PBE+D3(BJ) gives InGaS2 (P-6m2) a cell volume V (8 atoms) of 190.0 Å³ and a volume per atom of 23.75 Å³.
LDA predicts that Sn₃Si₂Ge₂C₃ (Cm, monoclinic) has a unit cell volume (Z = 2) of 326.7 Å³.
PBEsol gives Bi₂Mg₂Ca (P3̄m1, trigonal) a volume of the unit cell (5 atoms) of 147.4 Å³.
PET-MAD-S 1.6 (machine-learned potential) predicts that NaBiS₂ (sodium bismuth sulfide) (Fdd2, orthorhombic) has a volume of the unit cell (32 atoms) of 765.0 Å³ and a volume per atom of 23.91 Å³.
LDA gives GaTe (R-3m) a unit-cell volume (hexagonal axes, 12 atoms) of 351.2 Å³.
r²SCAN+D4 predicts that GaIn₂PSb₂ (P3m1, trigonal) has a cell volume V (6 atoms) of 177.1 Å³.
r²SCAN+D3(BJ)-ATM predicts that LaBa₂SbO₆ (C2/m, monoclinic) has a cell volume of 320.9 Å³ and a number of formula units Z of 2.
MACE-MPA-0 (machine-learned potential) gives HfSi4CGe4 (R3m) a volume of the unit cell (hexagonal axes, Z = 3) of 577.3 Å³ and a volume per atom of 19.24 Å³.
optPBE-vdW gives Sn₂Ge₄Si₃C₃ (Cm, monoclinic) a unit cell volume of 449.0 Å³ and a number of atoms in the cell of 24.
r²SCAN+rVV10 predicts that HgCdCl2 (R-3m) has a unit cell volume (hexagonal axes) of 370.4 Å³ and a number of formula units Z of 3.
PET-OMat-S (machine-learned potential) gives PbSnCs₂I₆ (Pmn2₁, orthorhombic) a unit cell volume of 958.1 Å³ and a number of formula units Z of 2.
HSE06 gives Sr₂OSe (Cmcm, orthorhombic) a cell volume V of 408.8 Å³ and a number of atoms in the cell of 16.
PET-MAD-S 1.6+D3(BJ) (machine-learned potential) gives ZrSe₂Br₂ (P1̄, triclinic) a cell volume of 278.1 Å³, a number of formula units Z of 2 and a volume per atom of 27.81 Å³.
HSE06 gives InLaS₂ (R3m, rhombohedral) a conventional cell volume (hexagonal axes) of 353.6 Å³ and a number of atoms in the cell of 12.
r²SCAN predicts that Al₃BaSi (I4mm, tetragonal) has a unit cell volume of 224.8 Å³, a number of formula units Z of 2 and a volume per atom of 22.48 Å³.
B3PW91 predicts that tetragonal GeS2 (I-42d) has a unit-cell volume of 299.7 Å³ and a number of formula units Z of 4.
MACE-MPA-0 (machine-learned potential) predicts that SiSe2 (I-42d) has a unit cell volume of 330.4 Å³ and a number of formula units Z of 4.
optB88-vdW predicts that Al₃Cu (C2/c, monoclinic) has a unit cell volume (Z = 4) of 245.4 Å³.
SevenNet-l3i5 (machine-learned potential) predicts that Al₂Ga₄N₃As₃ (R3, rhombohedral) has a volume of the conventional unit cell (hexagonal axes, 36 atoms) of 604.6 Å³.
rev-vdW-DF2 gives Si₃GeCSn (Cm, monoclinic) a unit cell volume of 466.8 Å³, a number of formula units Z of 4 and a volume per atom of 19.45 Å³.
PBEsol predicts that Hf2V2W3 (R-3m) has a unit cell volume (hexagonal axes) of 338.2 Å³ and a number of atoms in the cell of 21.
HISS predicts that In₄GeBi₂S (I4̄2m, tetragonal) has a unit cell volume (Z = 2) of 514.9 Å³.
r²SCAN-L predicts that Cr₂N (dichromium nitride) (P6₃/mmc, hexagonal) has a unit-cell volume (6 atoms) of 55.50 Å³.
PBEsol gives GaAsSiO (P4/nmm, tetragonal) a volume of the conventional unit cell (8 atoms) of 136.6 Å³.
PBE predicts that Al₂InScN₄ (Pm, monoclinic) has a unit cell volume of 103.1 Å³ and a number of formula units Z of 1.
r²SCAN predicts that Cr₂AlO₆ (P4₂/mnm, tetragonal) has a cell volume (Z = 2) of 165.2 Å³.
r²SCAN+D3(BJ) predicts that TaBSe (R-3m) has a unit-cell volume (hexagonal axes, Z = 6) of 268.0 Å³ and a volume per atom of 14.89 Å³.
PET-OMAD-S+D3(BJ) (machine-learned potential) gives AuNa₅Cl₄ (C2/m, monoclinic) a unit cell volume of 431.7 Å³ and a number of atoms in the cell of 20.
r²SCAN+rVV10 predicts that SrCaHf2O6 (P21/m) has a unit cell volume of 261.8 Å³ and a number of formula units Z of 2.
MACE-MPA-0 (machine-learned potential) gives MnAuSrAs₂ (I4̄m2, tetragonal) a unit cell volume of 223.6 Å³ and a number of atoms in the cell of 10.
PBEsol gives NbTa₂TiN₄ (I4̄m2, tetragonal) a cell volume V of 163.4 Å³ and a number of formula units Z of 2.
PBE gives CuAlCl₄ (cuprous aluminum tetrachloride) (Cmmm, orthorhombic) a conventional cell volume of 277.8 Å³ and a number of formula units Z of 2.